LaMg₂Au₄Al [R-3m] was studied in DFT-r2SCAN, where its N(EF) including spin-orbit coupling equals 0.40 per eV per atom.
Within DFT-r2SCAN, FeRh₃ [P6₃/mmc] is found to have a ΔHf of -0.10 eV/atom.
Within r²SCAN+rVV10, K₂ZnSn₂Se₆ [P4/ncc] is found to have a per-atom electron population of the occupied Sn(5p) states of 2.1, a per-atom electron population of the occupied Se(4p) states of 4.7 and a Se 4p-band center vs. VBM (occupied states) of -1.69 eV.
Electron carriers in C₂H₃CuN₄S [P2₁/c] was studied in HSE06+SOC (remark: The electrons are so heavy that they may hop rather than move in bands, which the calculation assumes), where its highest power factor normalised by the relaxation time at 300 K equals 8.4 ×10¹⁰ W/(m K² s), its highest power factor normalised by the relaxation time at 600 K equals 11 ×10¹⁰ W/(m K² s) and its highest power factor normalised by the relaxation time at 900 K equals 10 ×10¹⁰ W/(m K² s).
K₂BeF₄ [Pnma] was studied in DFT-r2SCAN, where its highest phonon frequency ω_max equals 907 1/cm, its highest zone-center longitudinal optical phonon frequency equals 907 1/cm, its average phonon frequency equals 297 1/cm, its Debye characteristic temperature from the first moment of the phonon spectrum equals 569 K, its largest gap in the phonon spectrum equals 237 1/cm and its phonon zero-point energy EZP equals 55.2 meV per atom.
Within DFT-r2SCAN, Li₅CuF₈ [R-3m] is found to have a minimum lithium–fluorine bond distance d_min of 1.81 Å and a minimum copper–fluorine bond distance d_min of 1.89 Å.
Within DFT-r2SCAN, Pd7SnP2 [I4/mmm] is found to have a cell volume per atom of 15.5 A^3/atom.
Pt₃Sb [I4/mmm] was studied in HSE06+SOC, where its intrinsic thermopower at 300 K with a scattering rate proportional to the density of states equals -26 μV/K, its intrinsic thermopower at 600 K with a scattering rate proportional to the density of states equals -38 μV/K and its intrinsic thermopower at 900 K with a scattering rate proportional to the density of states equals -45 μV/K.
Within DFT-r2SCAN, Cu₂SF [Imma] is found to have a mean Bader basin volume V_Bader of Cu of 11.4 Å³, a mean Bader basin volume V_Bader of S of 19.8 Å³ and a mean Bader basin volume V_Bader of F of 12.8 Å³.
Nb₂Ru₅AlSi₂ [P4/mbm] was studied in DFT-r2SCAN, where its unscreened free-carrier plasma energy ħω_p equals 2.72 eV, its minimum unscreened ħω_p over polarizations equals 1.48 eV, its position of the lowest plasmon resonance equals 22.31 eV, its opaque-surface solar absorptance α_sol equals 45 %, its T_vis of a 10 nm film equals 20 % and its spectral extent of optical hyperbolicity equals 0.11 eV.
the Cu₃Ti₂Ta₂O₁₂ (001) surface [C2/m] (outermost layer 2 O, subsurface O, from the bulk band edges) was studied in DFT-r2SCAN, where its E_vac − E_VBM equals 7.04 eV.
Within r²SCAN+rVV10, Li₃Pm₃ZrSe₈ [R-3m] is found to have an energy offset between the first and second valence bands of 0.10 eV.